{"formula": "BaPdSbO6", "sg": "P312, No. 149", "xc": "r²SCAN", "nearest neighbours (Pd–O) [Å]": 1.98, "nearest neighbours (Sb–O) [Å]": 1.99, "nearest neighbours (Ba–O) [Å]": 2.69}
{"formula": "BaAu4Zn6", "sg": "P-6m2, No. 187", "xc": "r²SCAN", "field gradient Vzz (Ba) [×10²¹ V/m²]": -4.33, "field gradient's asymmetry (Ba)": 0.00, "quadrupole coupling size (Ba) [MHz]": 24.7, "highest NQR line (Ba) [MHz]": 12.4}
{"formula": "Fe2Zn", "sg": "P-3m1", "xc": "r²SCAN", "largest atomic moment [μB]": 2.57, "magnetisation [T]": 1.53, "size of the spin polarisation at Fermi level [%]": 30, "lead of parallel spins over the best other order [meV per magnetic atom]": 66}
{"formula": "(11-20) In4PSb3 surface", "sg": "R3m, No. 160", "case": "6.7 Å film", "xc": "HSE", "theoretical band gap [eV]": 0.8}
{"formula": "SrCu3Rh4O12", "sg": "Im-3, No. 204", "xc": "r²SCAN", "Curie temperature [K]": 162, "mean field temperature [K]": 215, "Curie Weiss temperature [K]": 191, "magnon bandwidth [meV]": 301}
{"formula": "MoTe4Br", "sg": "P-1, No. 2", "case": "holes", "xc": "HSE06+SOC", "highest power factor over relaxation time (300 K) [×10¹⁰ W/(m K² s)]": 11, "highest power factor over relaxation time (600 K) [×10¹⁰ W/(m K² s)]": 19, "highest power factor over relaxation time (900 K) [×10¹⁰ W/(m K² s)]": 23}
{"formula": "C6H20CuMnO16", "sg": "P-1", "xc": "r²SCAN+SOC", "spin magnetisation [T]": 0.13}
{"formula": "BaSr2In6O12", "sg": "P-6, No. 174", "case": "at 300 K", "xc": "r²SCAN", "lattice thermal conductivity [W/(m K)]": 4.8, "isotopically pure lattice thermal conductivity [W/(m K)]": 4.8, "lattice thermal conductivity in 100 nm grains [W/(m K)]": 3.4, "lattice thermal diffusivity [mm²/s]": 1.9, "isochoric heat capacity [MJ/(m³ K)]": 2.52, "heat capacity weighted anharmonic linewidth percent of frequency": 2.5}
{"formula": "Sr5Si4", "sg": "C2/m, No. 12", "xc": "r²SCAN", "density of states within about 0.2 eV of the Fermi level [states/eV per atom]": 0.343}
{"formula": "cubic LaRu2 (100)/tetragonal BaO2 (001) interface", "xc": "r²SCAN+rVV10", "shortest distance across [Å]": 1.90, "interface dipole [eV]": 0.276}
{"formula": "Ti3RhC", "sg": "Imma", "xc": "r²SCAN", "permittivity at 633 nm (ε1)": 7.1, "permittivity at 633 nm (ε2)": 20}
{"formula": "cubic GaAs", "case": "As-on-Ga antisite complexed with a Ga-on-As antisite", "xc": "HSE", "net spin moment (charge +1) [μB]": 1, "net spin moment (charge 0) [μB]": 0, "net spin moment (charge -2) [μB]": 0}
{"formula": "Y6CSe5", "sg": "C2/m, No. 12", "xc": "rev-vdW-DF2", "density of states within about 0.4 eV of the Fermi level [states/eV per atom]": 0.406}
{"formula": "EuBr3·6H2O", "sg": "P2/c, No. 13", "xc": "r²SCAN+rVV10", "energy above hull [meV/atom]": 0.0, "cohesive energy [eV/atom]": 3.61, "density [g/cm³]": 3.09}
{"formula": "ScCo2Sn", "sg": "P6_3/mmc, No. 194", "xc": "r²SCAN", "states at Fermi level with spin-orbit coupling [per eV per atom]": 0.48}
{"formula": "Li2GeF6", "sg": "P42/mnm", "case": "interstitial Ge", "xc": "HSE", "remark": "further charges may be stable", "transition level above valence band (+4/+2) [eV]": 2.67, "transition level below conduction band (+4/+2) [eV]": 6.14, "transition level above valence band (+2/0) [eV]": 5.76, "transition level below conduction band (+2/0) [eV]": 3.05}
{"formula": "ScAlO3", "sg": "P2_1/m, No. 11", "xc": "r²SCAN", "transverse speed of sound in a polycrystal [km/s]": 4.808, "elastic Debye temperature [K]": 699.9, "observed": "ScAlO3 (perovskite, Pnma): transverse speed of sound 5.72 km/s (isotropic aggregate)"}
{"formula": "Cs2RbAlH6", "sg": "Fm-3m", "xc": "r²SCAN", "electron density of states mass [m_e]": 0.40, "effective density of conduction states at 300 K [per cm³]": 6.4e+18, "distance to the next conduction band [eV]": 1.16, "hole mass [m_e]": 2.7, "hole density of states mass [m_e]": 14, "effective density of valence states at 300 K [per cm³]": 1.3e+21}
{"formula": "1T-HfTe2", "sg": "P-3m1, No. 164", "xc": "r²SCAN+D4", "depth of a free layer's highest filled level below the vacuum's [eV]": 4.81, "step in the vacuum level across a free layer [eV]": 0.00, "theoretical excess of a free layer's band gap over the crystal's [eV]": 0.00, "net moment of a free layer [μB per nm²]": 0, "exfoliation energy [meV/Å²]": 15.0}
{"formula": "KNaCeF6", "sg": "P-3, No. 147", "xc": "r²SCAN shifted to the HSE06 gap", "onset of direct absorption at 1 per μm [eV]": 4.65, "theoretical onset above band gap [eV]": 0.08, "onset of direct absorption at 10 per μm [eV]": 4.75, "direct absorption at 589 nm [per μm]": 0.00, "efficiency of an ideal solar cell 0.5 μm thick by direct absorption [%]": 0.0}
{"formula": "BaNbS3", "sg": "Pm-3m, No. 221", "xc": "r²SCAN", "volume [Å³/atom]": 23}
{"formula": "RaMnF6", "sg": "R-3m", "xc": "r²SCAN+U", "field gradient Vzz (F) [×10²¹ V/m²]": 13.6, "field gradient's asymmetry (F)": 0.22}
{"formula": "CuPt4", "sg": "I4/m, No. 87", "case": "+0.8% biaxial strain in the (001) plane", "xc": "r²SCAN", "remark": "without LO-TO splitting", "top optical phonon [cm-1]": 180}
{"formula": "Ga3Si6P3N16", "sg": "P1, No. 1", "xc": "HSE", "theoretical least direct gap [eV]": 5.91}
{"formula": "C14H6N2O4", "sg": "P-1", "xc": "r²SCAN+rVV10", "electrons per atom (filled shells, C 2p)": 2.5, "band centre from the valence band top (filled shells, C 2p) [eV]": -5.07, "electrons per atom (filled shells, H 1s)": 0.6, "band centre from the valence band top (filled shells, H 1s) [eV]": -6.00, "electrons per atom (filled shells, O 2p)": 4.6, "band centre from the valence band top (filled shells, O 2p) [eV]": -3.01}
{"formula": "Ca3UO6", "sg": "R-3, No. 148", "xc": "r²SCAN with spin-orbit coupling", "share of Rashba's pattern in the conduction edge's spins in r2SCAN [%]": 0.00, "valley splitting of the valence edge in r2SCAN [meV]": 0.000}
{"formula": "LiScHf2O6", "sg": "R3", "case": "on the lattice of LiScPb2O6", "xc": "G0W0+BSE", "binding energy of the lowest direct exciton [eV]": 0.963, "energy of the lowest bright exciton [eV]": 5.825, "refractive index at 589 nm with excitons": 2.075}
{"formula": "YZn11Ge", "sg": "C2/m, No. 12", "xc": "r²SCAN", "states at the Fermi level per eV per atom of its element (Y 4d)": 0.60, "states at the Fermi level per eV per atom of its element (Zn 3d)": 0.007, "states at the Fermi level per eV per atom of its element (Ge 4s)": 0.070, "states at the Fermi level per eV per atom of its element (Ge 4p)": 0.23}
{"formula": "Mg3WO6", "sg": "R-3, No. 148", "case": "N dopant on an O site, site 18f at 0.02 0.19 0.89", "xc": "r²SCAN with HSE06 band edges", "remark": "further charges may be stable", "zero phonon line (electron capture at charge 0) [eV]": 3.04, "relaxation energy (electron capture at charge 0) [eV]": 1.46, "mean phonon energy (electron capture at charge 0) [meV]": 64, "lower bound on the Huang Rhys factor (electron capture at charge 0)": 22.7, "classical barrier to nonradiative capture (electron capture at charge 0) [eV]": 0.42, "emission peak if radiative (electron capture at charge 0) [eV]": 1.58}
{"formula": "CrMoIr2", "sg": "P2/m", "xc": "PET-OMat-S (machine-learned potential)", "bulk modulus [GPa]": 284}
{"formula": "Ca2MgRh5B2", "sg": "P4/mbm, No. 127", "xc": "r²SCAN", "resistivity times mean free path along worst axis [×10⁻¹⁶ Ω m²]": 34.1}
{"formula": "C18H38Cl4CrO4Zn2", "sg": "P-1, No. 2", "xc": "HSE", "theoretical band gap [eV]": 3.6}